First-principles data

## amorphous Al18.4B13.3Si7.4O57.8N3
r2SCAN+rVV10 results
remark: a learned potential made the glass
lattice vibrational entropy at 300 K: 1.55 k_B per atom
E_ZPE: 107 meV/atom

## spinel Ni3S4, double counting: fixed, kelvin: 600
PBEsol+DMFT at 600 K with a fixed double counting results
relative DMFT spectral weight of the magnetic ions at the poorer gap edge (taken as 0 for no gap or a gap set by a wide band): 0.00 %
electronic heat capacity coefficient by DMFT: 14.7 mJ/(mol K²)

## Y4Rh3Ga16 (P4/mmm)
r2SCAN meta-GGA results
energy above the convex hull: 0.0 meV/atom
cohesive energy (E_coh): 4.09 eV per atom
DOS at the Fermi level: 0.16 per eV per atom
bare electronic specific heat coefficient γ: 8.7 mJ/(mol K²)
crystallographic density D_x: 7.16 g cm⁻³

## PdPtGe (P6_3mc)
PBEsol+DMFT results
coefficient of the T-linear term in the electronic heat capacity: 2.070 mJ/(mol K²)

## ordered Sn0.25Ge0.25Si0.5 (I-42d)
r2SCAN, harmonic results
upper edge divided by lower edge of the lowest-frequency gap in the r2SCAN phonon spectrum (set to 1 without a gap): 1.47
r2SCAN ZPE: 44.5 meV/atom
vibrational contribution to the entropy at 298 K using the r²SCAN functional: 27.6 J/(mol K)

## Mn2Ga2Si (P-3m1), under biaxial strain of -3% in the (0001) plane, other dimensions fixed
PBEsol+DMFT results
coefficient of the T-linear term in the electronic heat capacity: 47.685 mJ/(mol K²)

## Zr4MnCu (P4/mcc)
r2SCAN meta-GGA results
energy above the convex hull: 53 meV/atom
cohesive energy (E_coh): 5.03 eV per atom
DOS at the Fermi level: 1.18 per eV per atom
bare electronic specific heat coefficient γ: 16.62 mJ/(mol K²)
crystallographic density D_x: 6.87 g cm⁻³

## Fe2PdAl2B2 (Cmmm), -0.8% biaxial strain in the (001) plane
PBEsol+DMFT results
coefficient of the T-linear term in the electronic heat capacity: 37.667 mJ/(mol K²)

## NiAu3In (I4mm), at 10 GPa
PBEsol+DMFT results
coefficient of the T-linear term in the electronic heat capacity: 8.165 mJ/(mol K²)

## Y10Al3Bi3 (P-62m)
r2SCAN meta-GGA results
energy above the convex hull: 3 meV/atom
cohesive energy (E_coh): 4.32 eV per atom
DOS at the Fermi level: 0.57 per eV per atom
bare electronic specific heat coefficient γ: 21.4 mJ/(mol K²)
crystallographic density D_x: 5.83 g cm⁻³
E_form (SOC): -0.623 eV per atom

## La3Ag3Au2 (P-62m)
r2SCAN meta-GGA results
energy above the convex hull: 49 meV/atom
cohesive energy (E_coh): 3.95 eV per atom
DOS at the Fermi level: 0.76 per eV per atom
bare electronic specific heat coefficient γ: 14.24 mJ/(mol K²)
crystallographic density D_x: 9.22 g cm⁻³
E_form (SOC): -0.554 eV per atom

## TiVAl2 (P4/mmm)
PBEsol+DMFT results
coefficient of the T-linear term in the electronic heat capacity: 9.512 mJ/(mol K²)

## V3PdCu (I4mm), (110) surface, 6.4 Å film
PBEsol+DMFT results
coefficient of the T-linear term in the electronic heat capacity: 18.330 mJ/(mol K²)

## CaScP (I4/mmm)
r2SCAN meta-GGA results
energy above the convex hull: 55 meV/atom
cohesive energy (E_coh): 4.28 eV per atom
DOS at the Fermi level: 0.49 per eV per atom
bare electronic specific heat coefficient γ: 3.48 mJ/(mol K²)
crystallographic density D_x: 2.87 g cm⁻³

## ZrMnGa (Amm2)
r2SCAN meta-GGA results
energy above the convex hull: 47 meV/atom
cohesive energy (E_coh): 4.36 eV per atom
DOS at the Fermi level: 0.65 per eV per atom
bare electronic specific heat coefficient γ: 4.62 mJ/(mol K²)
crystallographic density D_x: 7.05 g cm⁻³

## Ti2Pt2S3Se5 (Pm)
PBEsol+DMFT results
coefficient of the T-linear term in the electronic heat capacity: 2.94 mJ/(mol K²)

## HfCrIn5 (P4/mmm)
r2SCAN meta-GGA results
energy above the convex hull: 85 meV/atom
cohesive energy (E_coh): 3.16 eV per atom
DOS at the Fermi level: 0.35 per eV per atom
bare electronic specific heat coefficient γ: 5.88 mJ/(mol K²)
crystallographic density D_x: 8.56 g cm⁻³
E_form (SOC): -0.044 eV per atom

## lenaite (AgFeS2)
r2SCAN meta-GGA results
S_vib(50 K): 24.4 J/(mol K)
S_vib(100 K): 54.8 J/(mol K)
S_vib(200 K): 104.0 J/(mol K)
S_vib(298 K): 138.8 J/(mol K)
S_vib(600 K): 205.2 J/(mol K)
S_vib(1000 K): 255.6 J/(mol K)

## Y3ScIn2 (Cmmm)
r2SCAN meta-GGA results
energy above the convex hull: 72 meV/atom
cohesive energy (E_coh): 3.96 eV per atom
DOS at the Fermi level: 0.74 per eV per atom
bare electronic specific heat coefficient γ: 10.38 mJ/(mol K²)
crystallographic density D_x: 5.50 g cm⁻³

## LaMgGe2 (I4_1/amd)
r2SCAN meta-GGA results
energy above the convex hull: 9 meV/atom
cohesive energy (E_coh): 4.04 eV per atom
DOS at the Fermi level: 0.23 per eV per atom
bare electronic specific heat coefficient γ: 2.20 mJ/(mol K²)
crystallographic density D_x: 5.59 g cm⁻³

## NbRuCo4 (F-43m)
PBEsol+DMFT results
coefficient of the T-linear term in the electronic heat capacity: 74.04 mJ/(mol K²)

## Zn2FeCr3O8 (R-3m)
r2SCAN+U results
heat capacity C_v at 50 K: 22 J/(mol K)
heat capacity C_v at 100 K: 81 J/(mol K)
heat capacity C_v at 200 K: 193 J/(mol K)
heat capacity C_v at 298 K: 258 J/(mol K)
heat capacity C_v at 600 K: 322 J/(mol K)
heat capacity C_v at 1000 K: 339 J/(mol K)

## Pd4In3 (I4/mmm), at the lattice parameters of Ag4In3
PBEsol+DMFT results
coefficient of the T-linear term in the electronic heat capacity: 6.804 mJ/(mol K²)

## Sc3Zr2 (R-3m)
r2SCAN meta-GGA results
energy above the convex hull: 78 meV/atom
cohesive energy (E_coh): 4.62 eV per atom
DOS at the Fermi level: 1.33 per eV per atom
bare electronic specific heat coefficient γ: 15.70 mJ/(mol K²)
crystallographic density D_x: 4.37 g cm⁻³